{"compound": "La2CuSbSe5", "space_group": "Ima2", "method": "r2SCAN+rVV10", "total spin moment per formula unit [μB]": 0.00}